Simulation summary

Within r2SCAN+rVV10 with HSE06 band edges, a selenium vacancy in Bi3SbSe6 (space group P2_1/m) (Wyck. 2e, frac. coords 0.03 0.25 0.89, defect's lowest-energy growth limit) (remark: further charges may be stable) is found to have a ΔHf (EF = E_VBM + Eg/2) of 0.68 eV. Within r2SCAN with HSE06 band edges, hydrogen in an interstitial position in DyPdBi (space group F-43m) (Δμ at the growth limit of lowest defect ΔHf) is found to have a ΔHf (EF = E_VBM + Eg/2) of 1.42 eV. Arsenic on the copper site in AgCu2AsS4 (space group I-42m) (Δμ at the growth limit of lowest defect ΔHf) was studied in r2SCAN with HSE06 band edges, where its ΔHf (EF = E_VBM + Eg/2) equals 2.01 eV. Within r2SCAN with HSE06 band edges, W vacancy in Sn5W8O22 (space group P63/m) (site 12i at 0.06 0.22 0.56, in the growth that favours it most) (remark: further charges may be stable) is found to have a ΔHf (EF = E_VBM + Eg/2) of 5.14 eV. Within r2SCAN with HSE06 band edges, aluminum substituting for hafnium in MgHfN2 (space group I4_1/amd) (Δμ at the growth limit of lowest defect ΔHf) is found to have a ΔHf (EF = E_VBM + Eg/2) of 1.87 eV. Within r2SCAN+rVV10 with HSE06 band edges, an arsenic vacancy in GeAs4Se7 (space group P-3m1) (2d (1/3, 2/3, z) with z = 0.16, growth limit where the defect's ΔHf is lowest) is found to have a ΔHf (EF = E_VBM + Eg/2) of -0.92 eV. Interstitial H in chalcopyrite MgSiAs2 (space group I-42d) (in the growth that favours it most) was studied in r2SCAN with HSE06 band edges, where its ΔHf (EF = E_VBM + Eg/2) equals 1.69 eV. Within r2SCAN+rVV10 with HSE06 band edges, nickel substituting for indium in Ag2In2SeS3 (space group C2) (Δμ at the growth limit of lowest defect ΔHf) is found to have a ΔHf (EF = E_VBM + Eg/2) of 0.96 eV. Within r2SCAN with HSE06 band edges, a scandium vacancy in yttrium scandate (YScO3) (space group Ibca) (8b site (0.25, 0.25, 0.25), under growth conditions most favorable to the defect) (remark: further charges may be stable) is found to have a ΔHf (EF = E_VBM + Eg/2) of 1.44 eV. Fluorine substituting for oxygen in BaSrMgSi2O7 (space group P2_1) (Wyckoff site 2a, (x, y, z) = (0.24, 0.69, 0.13), atomic chemical potentials minimizing the defect formation energy) was studied in r2SCAN with HSE06 band edges, where its ΔHf (EF = E_VBM + Eg/2) equals 0.04 eV. Within r2SCAN with HSE06 band edges, a nitrogen vacancy in Sr2O(CN2) (space group R-3m) (Δμ at the growth limit of lowest defect ΔHf) (remark: further charges may be stable) is found to have a ΔHf (EF = E_VBM + Eg/2) of 0.16 eV. Within r2SCAN with HSE06 band edges, Sr vacancy in SrY2O4 (space group Cmcm) (in the growth that favours it most) (remark: further charges may be stable) is found to have a ΔHf (EF = E_VBM + Eg/2) of 1.52 eV. An oxygen vacancy in Ba2Al2O5 (space group Imma) (Wyckoff position 4c at (0.25, 0.25, 0.25), growth conditions giving the defect its lowest formation energy) was studied in r2SCAN with HSE06 band edges (remark: further charges may be stable; The perfect crystal gains by a distortion that a defect or a carrier set off in another calculation, so it is probably unstable at 0 K, and these numbers are for the undistorted form; From another starting structure this defect rearranged the whole cell, so a lower form exists, its energies are upper limits, and its levels may be wrong), where its ΔHf (EF = E_VBM + Eg/2) equals 0.83 eV. Si on Sb's site in K2AgSbS4 (space group Pnn2) (in the growth that favours it most) was studied in r2SCAN+rVV10 with HSE06 band edges (remark: further charges may be stable), where its ΔHf (EF = E_VBM + Eg/2) equals 0.17 eV. Within r2SCAN+rVV10 with HSE06 band edges, a silver vacancy in AgCd2InS4 (space group I-42m) (Δμ at the growth limit of lowest defect ΔHf) is found to have a ΔHf (EF = E_VBM + Eg/2) of 0.85 eV. Within r2SCAN+rVV10 with HSE06 band edges, Te vacancy in MgHg3Te4 (space group P-43m) (in the growth that favours it most) (remark: further charges may be stable) is found to have a ΔHf (EF = E_VBM + Eg/2) of 1.36 eV. Nitrogen substituting for oxygen in CuNbO3 (space group P2_1/c) (Wyck. 4e, frac. coords 0.05 0.06 0.81, defect's lowest-energy growth limit) was studied in r2SCAN with HSE06 band edges, where its ΔHf (EF = E_VBM + Eg/2) equals 2.86 eV. Fluorine substituting for sulfur in Zn4SeS3 (space group P-43m) (Δμ at the growth limit of lowest defect ΔHf) was studied in r2SCAN with HSE06 band edges, where its ΔHf (EF = E_VBM + Eg/2) equals 0.89 eV. Within r2SCAN with HSE06 band edges, copper on the strontium site in SrCuAs (space group P6_3/mmc) (Δμ at the growth limit of lowest defect ΔHf) is found to have a ΔHf (EF = E_VBM + Eg/2) of 0.85 eV. A silicon vacancy in Ba2AgSi3 (space group Fddd) (Wyckoff site 32h, x = 0.11, y = 0.3, z = 0.88, growth conditions giving the lowest defect formation energy) was studied in r2SCAN with HSE06 band edges (remark: further charges may be stable), where its ΔHf (EF = E_VBM + Eg/2) equals 1.49 eV. Te on Se's site in MgCdTeSe (space group R3m) (in the growth that favours it most) was studied in r2SCAN+rVV10 with HSE06 band edges (remark: Its formation energy is below zero at every Fermi level, so either the crystal takes up this defect in bulk, or a competing phase that would limit it isn't listed), where its ΔHf (EF = E_VBM + Eg/2) equals -0.35 eV. Carbon substituting for oxygen in beta-magnesium diphosphate (space group C2/m) (Wyckoff position 2c at (0, 0, 0.5), growth conditions giving the defect its lowest formation energy) was studied in r2SCAN with HSE06 band edges, where its ΔHf (EF = E_VBM + Eg/2) equals 3.57 eV. Within r2SCAN with HSE06 band edges, interstitial O in CsTaB2O6 (space group Pmn21) (in the growth that favours it most) is found to have a ΔHf (EF = E_VBM + Eg/2) of 1.52 eV. Within r2SCAN with HSE06 band edges, an oxygen vacancy in cubic barium tin oxide (Δμ at the growth limit of lowest defect ΔHf) (remark: further charges may be stable) is found to have a ΔHf (EF = E_VBM + Eg/2) of -1.15 eV.